At the r²SCAN with HSE06 band edges level, a-ZrO2 with a crystalline Nb3Be metal gate, interfacial oxygen 7 nm⁻² (remark: a learned potential made the glass; doubtful) shows a hole Schottky barrier of 4.006 eV. At the r²SCAN+rVV10 with HSE06 band edges level, Pm-3m YZn(110) on Fm-3m MgO(100) (remark: this method failed a lab check: a barrier's change between two metals on one substrate) shows a hole Schottky barrier of 4.82 eV. At the r²SCAN with HSE06 band edges level, Zn3W on amorphous ZrO2 (remark: a learned potential made the glass; doubtful) shows a hole Schottky barrier of 4.018 eV. According to r²SCAN with HSE06 band edges, a-HfO2 with a largely disordered CuHf metal gate, interfacial oxygen 4.5 nm⁻² (remark: a learned potential made the glass; doubtful) has a hole Schottky barrier of 4.469 eV. At the r²SCAN with HSE06 band edges level, a-ZrO2 with a crystalline AgW metal gate, interfacial oxygen 7 nm⁻² (remark: a learned potential made the glass; doubtful) shows a hole Schottky barrier of 3.179 eV. According to r²SCAN+rVV10 with HSE06 band edges, monolayer BiOBr on RuAl(110) (remark: this method failed a lab check: a barrier's change between two contacts, against spectra) has a hole Schottky barrier of 3.52 eV. At the r²SCAN with hybrid band edges level, amorphous Sm0.6Hf0.4O1.7 on 4H-SiC (remark: a learned potential made the glass; 4f levels left out) shows a valence band discontinuity (hole barrier) of 2.27 eV. At the r²SCAN with HSE06 band edges level, a-Al2O3 with a crystalline Pt3W metal gate, interfacial oxygen 4.5 nm⁻² (remark: a learned potential made the glass; doubtful) shows a hole Schottky barrier of 2.526 eV.